Computed values

LaYBiTe (R3m) by r2SCAN+rVV10 → main component Vzz of the EFG tensor at La 0.48 ×10²¹ V/m², asymmetry parameter of the electric field gradient at La 0.00, magnitude of the La quadrupole coupling constant 2.37 MHz, highest La NQR frequency 0.507 MHz, main component Vzz of the EFG tensor at Y 0.02 ×10²¹ V/m², main component Vzz of the EFG tensor at Bi 3.29 ×10²¹ V/m²
LiNiO₂ (C2/m, monoclinic) by r2SCAN+U → main component Vzz of the EFG tensor at Li -0.054 ×10²¹ V/m², asymmetry parameter of the electric field gradient at Li 0.06, magnitude of the Li quadrupole coupling constant 0.052 MHz, highest Li NQR frequency 0.026 MHz, main component Vzz of the EFG tensor at Ni -4.93 ×10²¹ V/m², asymmetry parameter of the electric field gradient at Ni 0.22
Sc₃Al₂B₂ (Cmmm, orthorhombic) by r²SCAN → main component Vzz of the EFG tensor at Al 0.41 ×10²¹ V/m², asymmetry parameter of the electric field gradient at Al 0.49, magnitude of the Al quadrupole coupling constant 1.46 MHz, highest Al NQR frequency 0.419 MHz, main component Vzz of the EFG tensor at B 0.59 ×10²¹ V/m², asymmetry parameter of the electric field gradient at B 0.19
Ba2CeYO6 (P21/c) by r²SCAN → main component Vzz of the EFG tensor at Ba -6.75 ×10²¹ V/m², asymmetry parameter of the electric field gradient at Ba 0.12, magnitude of the Ba quadrupole coupling constant 38.5 MHz, highest Ba NQR frequency 19.3 MHz, main component Vzz of the EFG tensor at Y -1.30 ×10²¹ V/m², asymmetry parameter of the electric field gradient at Y 0.92
YScPdGa (Amm2, orthorhombic) by r²SCAN → main component Vzz of the EFG tensor at Pd 15.0 ×10²¹ V/m², asymmetry parameter of the electric field gradient at Pd 0.15, magnitude of the Pd quadrupole coupling constant 239 MHz, highest Pd NQR frequency 71.4 MHz, main component Vzz of the EFG tensor at Ga 8.00 ×10²¹ V/m², asymmetry parameter of the electric field gradient at Ga 0.03
Cu₂Au₈Sn (Cmmm, orthorhombic) by r²SCAN → main component Vzz of the EFG tensor at Cu 1.09 ×10²¹ V/m², asymmetry parameter of the electric field gradient at Cu 0.84, magnitude of the Cu quadrupole coupling constant 5.78 MHz, highest Cu NQR frequency 3.21 MHz, main component Vzz of the EFG tensor at Sn 12.0 ×10²¹ V/m², asymmetry parameter of the electric field gradient at Sn 0.72
Mn₃Cr₃Se₈ (R-3m, rhombohedral) by r²SCAN → main component Vzz of the EFG tensor at Cr -0.82 ×10²¹ V/m², asymmetry parameter of the electric field gradient at Cr 0.75, magnitude of the Cr quadrupole coupling constant 2.97 MHz, highest Cr NQR frequency 1.62 MHz
Ti3CuO (Cmcm) by r²SCAN → main component Vzz of the EFG tensor at Cu 5.01 ×10²¹ V/m², asymmetry parameter of the electric field gradient at Cu 0.63, magnitude of the Cu quadrupole coupling constant 26.6 MHz, highest Cu NQR frequency 14.2 MHz, main component Vzz of the EFG tensor at O -0.88 ×10²¹ V/m², asymmetry parameter of the electric field gradient at O 0.69
K2Mo2O7 (C2/m) by r²SCAN → main component Vzz of the EFG tensor at K 0.82 ×10²¹ V/m², asymmetry parameter of the electric field gradient at K 0.93, magnitude of the K quadrupole coupling constant 1.20 MHz, highest K NQR frequency 0.680 MHz, main component Vzz of the EFG tensor at Mo 3.95 ×10²¹ V/m², asymmetry parameter of the electric field gradient at Mo 0.26
Li₂CaHgCl₆ (R3, rhombohedral) by r²SCAN → main component Vzz of the EFG tensor at Ca 0.69 ×10²¹ V/m², asymmetry parameter of the electric field gradient at Ca 0.00, magnitude of the Ca quadrupole coupling constant 0.682 MHz, highest Ca NQR frequency 0.146 MHz
Zr₃NbRu₂ (P4/mmm, tetragonal) by r²SCAN → main component Vzz of the EFG tensor at Nb 4.70 ×10²¹ V/m², asymmetry parameter of the electric field gradient at Nb 0.00, magnitude of the Nb quadrupole coupling constant 36.3 MHz, highest Nb NQR frequency 6.06 MHz, main component Vzz of the EFG tensor at Ru -1.40 ×10²¹ V/m², asymmetry parameter of the electric field gradient at Ru 0.00
RbLiBe₂Cl₆ (R-3, rhombohedral) by r2SCAN+rVV10 → main component Vzz of the EFG tensor at Rb -1.05 ×10²¹ V/m², asymmetry parameter of the electric field gradient at Rb 0.00, magnitude of the Rb quadrupole coupling constant 3.37 MHz, highest Rb NQR frequency 1.69 MHz, main component Vzz of the EFG tensor at Li 0.011 ×10²¹ V/m², asymmetry parameter of the electric field gradient at Li 0.00